* Nb₂W₅ in R3̄m, no. 166: PBEsol+DMFT electronic heat capacity coefficient 7.168 mJ/(mol K²)
* Mg₂LuAg in F4̄3m, no. 216: PET-OMAD-S (machine-learned potential) lowest Γ-point phonon frequency excluding acoustic modes (imaginary reported as negative) 91.36 cm-1, orientation-averaged linear thermal expansion coefficient αL(300 K) 21.14 ×10⁻⁶ K⁻¹, average Grüneisen parameter at 300 K 1.834, CP(T = 300 K) 98.56 J/(mol K), S at 298.15 K 161.12 J/(mol K)
* Ni₄AgSe₈ in F4̄3m, no. 216: PBEsol+DMFT electronic heat capacity coefficient 23.57 mJ/(mol K²)
* LiRaAgAs₂ in I4̄m2, no. 119: DFT (r2SCAN) convex hull distance ΔE_hull 0.0 meV atom⁻¹, E_coh per atom 3.09 eV/atom, D(EF) 0.09 per eV per atom, bare Sommerfeld coefficient 1.05 mJ/(mol K²), density ρ 6.87 g/cm3, energy of formation including the spin-orbit interaction -0.759 eV/atom
* V2GaSn2 in Cmce: DFT (r2SCAN) convex hull distance ΔE_hull 31 meV atom⁻¹, E_coh per atom 3.88 eV/atom, D(EF) 0.30 per eV per atom, bare Sommerfeld coefficient 3.55 mJ/(mol K²), density ρ 7.62 g/cm3, energy of formation including the spin-orbit interaction -0.140 eV/atom
* Y₄PtGa₃ in Imm2, no. 44: DFT (r2SCAN) convex hull distance ΔE_hull 20 meV atom⁻¹, E_coh per atom 4.73 eV/atom, D(EF) 0.57 per eV per atom, bare Sommerfeld coefficient 10.64 mJ/(mol K²), density ρ 6.73 g/cm3, energy of formation including the spin-orbit interaction -0.888 eV/atom
* amorphous Si58C19H16O7 at 2.457 g/cm³: r2SCAN+rVV10 (remark: a learned potential made the glass) vibrational entropy (300 K) 1.58 k_B per atom, ZPE 105 meV atom⁻¹
* Ti2VGe6 in C222, (001) surface, 6.7 Å film: PBEsol+DMFT electronic heat capacity coefficient 26.208 mJ/(mol K²)
* ZrSnTe₄ in P2/m, no. 10: r2SCAN+rVV10, harmonic, at constant volume r2SCAN harmonic phonon heat capacity at 298 K 146.4 J/(mol K)
* (100) HfCo₂B₂ surface in I4/mmm, no. 139, thickness t = 5.1 Å: PBEsol+DMFT electronic heat capacity coefficient 11.775 mJ/(mol K²)
* HfVN₂ in Pmmn, no. 59: PBEsol+DMFT (remark: not the ground state) electronic heat capacity coefficient 17.164 mJ/(mol K²)
* Pd₂Au₃Al₂ in C2/m, no. 12: DFT (r2SCAN) convex hull distance ΔE_hull 50 meV atom⁻¹, E_coh per atom 4.15 eV/atom, D(EF) 0.26 per eV per atom, bare Sommerfeld coefficient 4.27 mJ/(mol K²), density ρ 12.88 g/cm3, energy of formation including the spin-orbit interaction -0.495 eV/atom